Calculated properties

- Pd7Zn (Fm-3m): r²SCAN unscreened plasma energy of free electrons 6.15 eV, plasmonic quality −ε1/ε2 at 633 nm 0.94, sunlight absorbed by an opaque piece 26 %, daylight through a 10 nm film 27 %, mean interband ε2 from 800 to 2500 nm 42
- Ag2Mg8Ru (C2/m): r²SCAN absorption of a small sphere in water (400 to 700 nm) 15 μm²/μm³, absorption of a small sphere in water (700 to 1350 nm) 3.8 μm²/μm³
- InO3Rh perovskite: r²SCAN mean Bader basin volume (In) 11.6 Å³, mean Bader basin volume (Rh) 11.6 Å³, mean Bader basin volume (O) 10.7 Å³
- C15H13ClN2OS (P-1): r2SCAN+rVV10 nearest neighbours (H–N) 1.03 Å, nearest neighbours (C–H) 1.08 Å, nearest neighbours (C–N) 1.28 Å, nearest neighbours (C–O) 1.33 Å, nearest neighbours (C–C) 1.38 Å, nearest neighbours (C–S) 1.69 Å
- Cu4PdY (F-43m): r²SCAN (remark: metallic, and in good metals electrons carry most of the heat) bulk over shear modulus 2.87, longitudinal sound speed 4.73 km/s, transverse sound speed 2.30 km/s, mean sound speed 2.59 km/s, Debye temperature 317 K, minimum lattice thermal conductivity 0.88 W/(m K)
- barium magnesium tetrafluoride (Cmcm): r²SCAN bulk over shear modulus 1.74, longitudinal sound speed 4.78 km/s, transverse sound speed 2.73 km/s, mean sound speed 3.03 km/s, Debye temperature 372 K, minimum lattice thermal conductivity 0.97 W/(m K) [lab value: BaMgF4 (orthorhombic, Cmc21): longitudinal speed of sound = 4.807 km/s (293 K, Hill average of measured single-crystal constants, ultrasonic pulse), transverse speed of sound = 2.704 km/s (293 K, Hill average of single-crystal constants, ultrasonic pulse), Debye temperature = 367.4 K (293 K, from elastic constants, from room-temperature elastic constants, Hill average, ultrasonic pulse)]
- CaCdO6Si2 (P4/mmm), 2 + 2 superlattice: DFT-LDA (remark: doubtful: it includes the strain energy of another functional's geometry) formation energy -2.7 eV/atom
- LaRh2O6 (P-31m), -2.4% biaxial strain in the (10-10) plane: MACE-MPA-0 (machine-learned potential) energy relative to the unstrained cell 9.243 meV/atom, mean in-plane stress, positive in tension -4.513 GPa
- Ag4Au7Zn (P-1): r²SCAN states at the Fermi level per eV per atom of its element (Ag 4d) 0.040, states at the Fermi level per eV per atom of its element (Au 5d) 0.075, states at the Fermi level per eV per atom of its element (Zn 3d) 0.005
- AsIRa2 (R-3m): rev-vdW-DF2 calculated smallest direct gap 1.168 eV
- caesium tetrafluorobromate (C2/c): r²SCAN distance to the next valence band 0.00 eV
- GeNi3S4 (C2): r²SCAN electron mass (at 12° from [10−1]) 1.7 m_e, electron mass (along b) 2.4 m_e, electron mass (at 31° from the normal to the ab plane) 5.1 m_e
- CsTbSiS4 (P212121), (001) surface, ending in Cs over S: r2SCAN+rVV10 surface energy 0.3 J/m2
- AsK2P2 (Fmmm): r2SCAN+rVV10 energy above hull 15 meV/atom, cohesive energy 2.94 eV/atom, density 2.47 g/cm³
- Ca2BiGaO6 (R3): r²SCAN bulk modulus 138 GPa
- cubic lead zirconium oxide: GW (G0W0@r2SCAN) calculated least direct gap 3.64 eV, quasiparticle weight at valence top 0.74, quasiparticle weight at conduction bottom 0.83, calculated band gap with spin-orbit coupling 3.23 eV, calculated least direct gap with spin-orbit coupling 3.24 eV
- CNbSc (Pmmn): r²SCAN elastic constant (C44) 90.7 GPa, elastic constant (C55) 40.5 GPa, elastic constant (C66) 118 GPa
- GdNiGe (Pnma): r²SCAN field gradient Vzz (Gd) 4.64 ×10²¹ V/m², field gradient's asymmetry (Gd) 0.32, quadrupole coupling size (Gd) 143 MHz, highest NQR line (Gd) 72.5 MHz, field gradient Vzz (Ni) 3.07 ×10²¹ V/m², field gradient's asymmetry (Ni) 0.83
- Br2NbSe2 (C2/m), p-type transport: r2SCAN + spin-orbit coupling (remark: The undoped crystal's own electrons and holes change the coefficient by 10 μV/K or more up to 10¹⁹ per cm³ at 900 K, and the second set's often at heavier doping and lower temperature too. Those values, of which some even have their sign reversed, hang on the gap, and on giving electrons and holes the same relaxation time. r2SCAN usually makes a gap too narrow. HSE06 gives these bands a gap of 1.73 eV) Seebeck coefficient at 300 K (doping 1e+18 per cm³) 638 μV/K, Seebeck coefficient at 300 K (doping 1e+19 per cm³) 440 μV/K, Seebeck coefficient at 300 K (doping 1e+20 per cm³) 246 μV/K, Seebeck coefficient at 300 K (doping 1e+21 per cm³) 89 μV/K
- Au2CuZr (Pmmn): r²SCAN bulk modulus 154 GPa
- HfMoO8Ta2 (P2/m), 2 + 2 superlattice: r2SCAN+D3(BJ) density of states within about 0.4 eV of the Fermi level 0.203 states/eV per atom
- MgO4Sn3 (I4mm), +3.6% shear strain between [110] and [001]: rev-vdW-DF2 hole mass (harmonic mean over directions) 0.921 m_e, energy relative to the unstrained cell 1.079 meV/atom, shear stress 0.536 GPa
- Nb6AlSn (Pm-3): r²SCAN formation energy -0.2 eV/atom
- HfTiRh (I4mm): r²SCAN field gradient Vzz (Hf) 5.40 ×10²¹ V/m², field gradient's asymmetry (Hf) 0.00, quadrupole coupling size (Hf) 440 MHz, highest NQR line (Hf) 94.3 MHz, field gradient Vzz (Ti) 1.21 ×10²¹ V/m², field gradient's asymmetry (Ti) 0.00
- Cs2IrO6Rb3 (C2/m): r²SCAN site moments (Ir) 0.77 μB
- YbIF (P-62m): r2SCAN+rVV10 energy above hull 319 meV/atom, cohesive energy 4.16 eV/atom, density 5.42 g/cm³, formation energy with spin-orbit coupling -2.589 eV/atom
- Mg6Pd3Sn (Cmmm): r²SCAN phonon-limited resistivity at 300 K along the best direction in r2SCAN 10.61 μΩ cm
- ScMg2Bi (P4/mmm): r²SCAN reflectance (450 nm) 48 %, reflectance (550 nm) 54 %, reflectance (633 nm) 51 %, reflectance (650 nm) 52 %
- Sc3Tl (P6_3/mmc): r²SCAN mean energy of a set of vacancies 1.58 eV
- Sn5O6 (P21/c): r²SCAN bulk modulus 30 GPa
- Co4LuV (F-43m): r²SCAN magnetic moment 1.3 μB/atom
- Cu2HgGeS4(110) (I-42m) deposited on Rb2CaH4(001) (I4/mmm): r2SCAN+rVV10 work of separation 0.674 J/m², shortest distance across 1.38 Å, interface dipole 2.48 eV